First-principles data

* PdCd (space group P4/mmm): r2SCAN resistivity at 300 K of a square wire 8 nm wide in r2SCAN, with any correction for spin-orbit coupling 13.4 μΩ cm, Drude lifetime of the electrons at 300 K in r2SCAN, with any correction for spin-orbit coupling 29.1 fs, phonon-limited resistivity at 77 K by Ziman's formula in r2SCAN, with any correction for spin-orbit coupling 0.65 μΩ cm, plasma energy in r2SCAN, with any correction for spin-orbit coupling 7.17 eV, rise of the phonon-limited resistivity with temperature at 300 K in r2SCAN, with any correction for spin-orbit coupling 0.347 % per K, ratio of the highest to the lowest resistivity by direction 1.95
* Ti3AlC2 (space group P63/mmc), spin-orbit: if heavy: r2SCAN resistivity at 300 K of a square wire 8 nm wide in r2SCAN, with any correction for spin-orbit coupling 23.9 μΩ cm
* Sc4As3S (space group Pm-3m): r2SCAN resistivity at 300 K of a square wire 8 nm wide in r2SCAN, with any correction for spin-orbit coupling 37.6 μΩ cm, Drude lifetime of the electrons at 300 K in r2SCAN, with any correction for spin-orbit coupling 18.7 fs, phonon-limited resistivity at 77 K by Ziman's formula in r2SCAN, with any correction for spin-orbit coupling 1.95 μΩ cm, plasma energy in r2SCAN, with any correction for spin-orbit coupling 3.69 eV, rise of the phonon-limited resistivity with temperature at 300 K 0.388 % per K, ratio of the highest to the lowest resistivity by direction in r2SCAN, with any correction for spin-orbit coupling 1.00
* GaZr3N2 (space group P6_3/mmc): r2SCAN resistivity at 300 K of a square wire 8 nm wide in r2SCAN, with any correction for spin-orbit coupling 86.7 μΩ cm, Drude lifetime of the electrons at 300 K in r2SCAN, with any correction for spin-orbit coupling 7.8 fs, phonon-limited resistivity at 77 K by Ziman's formula in r2SCAN, with any correction for spin-orbit coupling 7.64 μΩ cm, plasma energy in r2SCAN, with any correction for spin-orbit coupling 3.04 eV, rise of the phonon-limited resistivity with temperature at 300 K in r2SCAN, with any correction for spin-orbit coupling 0.408 % per K, ratio of the highest to the lowest resistivity by direction in r2SCAN, with any correction for spin-orbit coupling 1.03